First-principles data

formula & space group & method & remark & result \\
\hline
LaAlSi2 & P-3m1 & r²SCAN & - & total spin moment 0.00 μB/formula unit \\
GdRu2 & P63/mmc & BEEF-vdW & - & magnetic moment per formula unit 6.8 μB \\
Zn$_3$BeSe$_4$ & I$\bar{4}$2m & HSE & - & total spin moment per formula unit 0.00 μB \\
RhPt$_2$Bi$_2$Te$_2$ & R3m & r2SCAN+rVV10 & - & net moment per formula unit 0.00 μB \\
LiZn$_3$InS$_5$ & P1 & r2SCAN+rVV10 & - & total magnetic moment 0.00 μB/formula unit \\
Pt$_4$CoZn$_3$ & Fmmm & r²SCAN & another spin order may be lower & total spin moment 2.42 μB per formula unit \\
AuVO$_4$ & Imma & r²SCAN & - & magnetic moment 0.9 μB per formula unit \\
Hf2Ir6B & Fm-3m & GGA-PBE & - & total spin moment per formula unit 0.00 μB \\
CsCaBr$_2$Cl & P4/mmm & r2SCAN+rVV10 & - & net magnetisation 0.00 μB per formula unit \\
TiFe$_{31}$Pd$_{32}$ & I4/mmm & r²SCAN & - & total magnetic moment 107.39 μB/formula unit \\
CuNi$_2$InS$_4$ & I$\bar{4}$2m & GGA-PBEsol & - & total spin moment 0.00 μB per formula unit \\
MnCo$_2$Pd & P4mm & DFT-LDA & doubtful: it relaxed to a cell whose proportions differ from the given one's by over 8%; another spin order may be lower & net magnetisation per formula unit 1.81 μB \\
Mg$_4$Te$_3$Se & R32 & r2SCAN+rVV10 & - & total spin moment 0.00 μB per formula unit \\
Ga$_{15}$TcON$_{15}$ & Cm & HSEsol & - & magnetic moment 0.00 μB/formula unit \\
Cs$_3$LaSb$_2$O$_6$ & P$\bar{3}$m1 & r2SCAN+rVV10 & - & net moment 0.00 μB/formula unit \\
CsCeCl$_3$ & Pnma & r2SCAN+U & - & magnetic moment 2.0 μB per formula unit \\
spinel MnFe$_2$O$_4$ & - & HSE06+D3 & D3 may have made this false & net moment per formula unit 5.00 μB \\
Fe$_3$Co$_2$Mn & P$\bar{3}$m1 & r²SCAN & - & total spin moment 15.09 μB/formula unit \\
Ga$_4$Ti$_7$O$_{16}$ & R$\bar{3}$m & r²SCAN & the magnetic order is undecided & magnetic moment per formula unit 0.00 μB \\
Ge3Te4 & R-3m & r2SCAN+D4 & - & net magnetic moment 0.00 μB/formula unit \\
NaAgCdS$_2$ & P2/m & r2SCAN+rVV10 & - & net moment 0.00 μB/formula unit \\
Fe5Si7 & I4mm & AM05 & another spin order may be lower & total magnetic moment 1.73 μB/formula unit \\
In$_{31}$GeN$_{32}$ & Pm$\bar{3}$m & r²SCAN & - & total spin moment 0.00 μB/formula unit \\
CrGe2Se3 & Immm & r²SCAN & another spin order may be lower & total magnetic moment 4.00 μB per formula unit \\
Na2CrMoN4 & I-4 & r2SCAN+rVV10 & - & magnetic moment per formula unit 0.00 μB \\
TlGaF6 & R-3 & optB86b-vdW & - & total magnetic moment 0.00 μB/formula unit \\
AlCrSbO6 & P-421m & r²SCAN & the magnetic order is undecided & net moment per formula unit 2.00 μB \\
Cs$_3$LaCl$_6$ & Fm$\bar{3}$m & r2SCAN+rVV10 & - & magnetic moment 0.00 μB/formula unit \\
Ba$_4$Fe$_3$TiO$_{12}$ & Cm & r²SCAN & - & net magnetic moment 0.00 μB per formula unit \\
LuPd$_2$Cu & Pnma & r²SCAN & - & total magnetic moment per formula unit 0.00 μB \\
AgBe2InTe4 & No. 82 & r²SCAN & - & magnetic moment 0.00 μB/formula unit \\
KLi$_3$U$_4$S$_{12}$ & Im$\bar{3}$ & r²SCAN & - & net moment 0.00 μB/formula unit \\